Computed values

TiMoCo3Pt3 (space group P-4m2)
functional: PBEsol+DMFT
electronic heat capacity coefficient γ: 56.656 mJ/(mol K²)

ScNiNS (space group P4/mmm)
functional: PBEsol+DMFT
electronic heat capacity coefficient γ: 4.728 mJ/(mol K²)

SrCaRu2Ge2 (space group P4mm)
functional: PBEsol+DMFT
electronic heat capacity coefficient γ: 4.248 mJ/(mol K²)

MoO2, (110) film, about 10 Å thick, with Se for the outermost O
functional: PBEsol+DMFT
electronic heat capacity coefficient γ: 4.311 mJ/(mol K²)

IrCo6Ni5 (space group Cmmm), +3% uniaxial deformation along [001]
functional: PBEsol+DMFT
electronic heat capacity coefficient γ: 259.8 mJ/(mol K²)

Cr7Al2 (space group P-3m1)
functional: PBEsol+DMFT
electronic heat capacity coefficient γ: 21.204 mJ/(mol K²)

ordered Co3Ga2Sn0.5Ge1.5 (space group C2)
functional: PBEsol+DMFT
electronic heat capacity coefficient γ: 13.181 mJ/(mol K²)

Cr9Co2Ir (space group Immm)
functional: PBEsol+DMFT
electronic heat capacity coefficient γ: 75.20 mJ/(mol K²)

Ta3MoSi2 (space group Fmm2)
functional: PBEsol+DMFT
electronic heat capacity coefficient γ: 12.360 mJ/(mol K²)

PtCoGe (space group P3m1), (11-20) surface, 6.1 Å film
functional: PBEsol+DMFT
electronic heat capacity coefficient γ: 39.87 mJ/(mol K²)

TaMoCSe2 (space group P3m1)
functional: PBEsol+DMFT
electronic heat capacity coefficient γ: 4.680 mJ/(mol K²)

VP2 (space group C2/m)
functional: PBEsol+DMFT
electronic heat capacity coefficient γ: 0.966 mJ/(mol K²)

ordered ZrTa0.5Nb0.5Ge (space group Immm)
functional: PBEsol+DMFT
electronic heat capacity coefficient γ: 3.435 mJ/(mol K²)

YCoSb2 (space group P4/nmm)
functional: PBEsol+DMFT
electronic heat capacity coefficient γ: 20.248 mJ/(mol K²)

Zr4Cr (space group R-3m)
functional: PBEsol+DMFT
electronic heat capacity coefficient γ: 15.255 mJ/(mol K²)

La2PdZnAs2O2 (space group P-4m2), +2.4% biaxial strain in the (110) plane, other dimensions held
functional: PBEsol+DMFT
electronic heat capacity coefficient γ: 10.416 mJ/(mol K²)

Sc2RhZn (space group Fm-3m), (110) surface, 4.6 Å film
functional: PBEsol+DMFT
electronic heat capacity coefficient γ: 10.828 mJ/(mol K²)

CoPd2Sb8 (space group P-1)
functional: PBEsol+DMFT
electronic heat capacity coefficient γ: 11.21 mJ/(mol K²)

RuNi8 (space group I4/mmm)
functional: PBEsol+DMFT
electronic heat capacity coefficient γ: 83.178 mJ/(mol K²)

Sc2TiN3 (space group Cmcm)
functional: PBEsol+DMFT
electronic heat capacity coefficient γ: 3.684 mJ/(mol K²)

Sc4Pd2AgIn (space group R-3m)
functional: PBEsol+DMFT
electronic heat capacity coefficient γ: 12.424 mJ/(mol K²)

VRhPtZn (space group I-4m2)
functional: PBEsol+DMFT
electronic heat capacity coefficient γ: 13.564 mJ/(mol K²)

V2TeSe6 (space group P-31m)
functional: PBEsol+DMFT
electronic heat capacity coefficient γ: 115.92 mJ/(mol K²)

Fe2PdAl2B2 (space group Cmmm), -1.6% isotropic strain within the (001) plane
functional: PBEsol+DMFT
electronic heat capacity coefficient γ: 34.125 mJ/(mol K²)